Simulation summary

SnAg4Sr2Sb3 in #115
functional: r2SCAN+rVV10
field gradient Vzz (Sr): 2.26 ×10²¹ V/m²
field gradient's asymmetry (Sr): 0.26
quadrupole coupling size (Sr): 16.6 MHz
highest NQR line (Sr): 2.76 MHz
field gradient Vzz (Sn): -23.3 ×10²¹ V/m²
field gradient's asymmetry (Sn): 0.00

RbTlSiSe2S in C2/m
functional: r2SCAN+rVV10
field gradient Vzz (Rb): 2.81 ×10²¹ V/m²
field gradient's asymmetry (Rb): 0.28
quadrupole coupling size (Rb): 9.08 MHz
highest NQR line (Rb): 4.60 MHz
field gradient Vzz (Tl): -10.6 ×10²¹ V/m²
field gradient's asymmetry (Tl): 0.16

Ca8CdTl2 in C2/m
functional: DFT-r2SCAN
field gradient Vzz (Cd): 3.23 ×10²¹ V/m²
field gradient Vzz (Tl): -17.3 ×10²¹ V/m²

UPTe in #139
functional: DFT-r2SCAN
field gradient Vzz (P): 11.8 ×10²¹ V/m²
field gradient's asymmetry (P): 0.87
field gradient Vzz (Te): 1.42 ×10²¹ V/m²
field gradient's asymmetry (Te): 0.60

Mn3OF5 in #2
functional: r2SCAN+U
field gradient Vzz (O): -9.24 ×10²¹ V/m²
field gradient's asymmetry (O): 0.02
quadrupole coupling size (O): 5.72 MHz
highest NQR line (O): 1.72 MHz

PtV2Si2 in #127
functional: DFT-r2SCAN
field gradient Vzz (V): 2.18 ×10²¹ V/m²
field gradient's asymmetry (V): 0.20
quadrupole coupling size (V): 2.74 MHz
highest NQR line (V): 0.584 MHz

Pd3NiK3O8 in #12
functional: r2SCAN+U
field gradient Vzz (Ni): 3.53 ×10²¹ V/m²
field gradient's asymmetry (Ni): 0.24
quadrupole coupling size (Ni): 13.8 MHz
highest NQR line (Ni): 6.97 MHz

AcWO4Br in C2/m
functional: DFT-r2SCAN
field gradient Vzz (Ac): 5.75 ×10²¹ V/m²
field gradient's asymmetry (Ac): 0.34
field gradient Vzz (W): 16.6 ×10²¹ V/m²
field gradient's asymmetry (W): 0.33
field gradient Vzz (Br): 6.07 ×10²¹ V/m²
field gradient's asymmetry (Br): 0.02